{"compound": "Ba6Co5NbO17", "space_group": "P-42m", "method": "r2SCAN+U", "conventional cell volume [Å³]": 393.0, "number of formula units Z": 1}
{"compound": "C6H12N10O3", "space_group": "#2", "method": "r2SCAN+rVV10", "conventional cell volume (62 atoms) [Å³]": 563.0}
{"compound": "Cs3Eu(AsO4)2", "space_group": "P21/m", "method": "r²SCAN", "conventional cell volume [Å³]": 544.9, "number of atoms in the cell": 28}
{"compound": "Nb4V2C3", "space_group": "#157", "method": "SevenNet-l3i5 (machine-learned potential)", "conventional cell volume [Å³]": 120.1, "number of atoms in the cell": 9}
{"compound": "alpha-quartz silica", "space_group": "#154", "method": "PBE", "conventional cell volume [Å³]": 120.1, "number of atoms in the cell": 9}
{"compound": "C14 zirconium dialuminide", "space_group": "#194", "method": "r²SCAN", "conventional cell volume (Z = 4) [Å³]": 210.6}
{"compound": "lanthanum dicarbide", "space_group": "#225", "method": "HSEsol", "conventional cell volume [Å³]": 206.2, "number of formula units Z": 4}
{"compound": "PrRuGe", "space_group": "P4/nmm", "method": "PET-OMat-S (machine-learned potential)", "conventional cell volume (Z = 2) [Å³]": 130.4}
{"compound": "TiMo4", "space_group": "I4/m", "method": "PET-MAD-S 1.6 (machine-learned potential)", "conventional cell volume [Å³]": 157.9, "number of formula units Z": 2}
{"compound": "CrF3", "space_group": "R-3c", "method": "PET-OMat-S (machine-learned potential)", "conventional cell volume (hexagonal axes) [Å³]": 307.5, "number of formula units Z": 6}
{"compound": "L12 FePd3", "method": "PBE", "conventional cell volume [Å³]": 58.78, "number of formula units Z": 1}
{"compound": "calcium peroxide", "space_group": "#205", "method": "HSE06", "conventional cell volume (12 atoms) [Å³]": 160.1}
{"compound": "TlMgFeCl5", "space_group": "C2/c", "method": "r2SCAN+U+rVV10", "conventional cell volume [Å³]": 820.8, "number of formula units Z": 4}
{"compound": "Ru6CoIr", "space_group": "#200", "method": "PBEsol", "conventional cell volume (8 atoms) [Å³]": 107.7, "volume per atom [Å³]": 13.46}
{"compound": "NaZnCdInS4", "space_group": "#1", "method": "r²SCAN", "conventional cell volume [Å³]": 193.9, "number of atoms in the cell": 8}
{"compound": "B2 ZrRh", "method": "PBEsol", "conventional cell volume [Å³]": 34.50, "number of atoms in the cell": 2}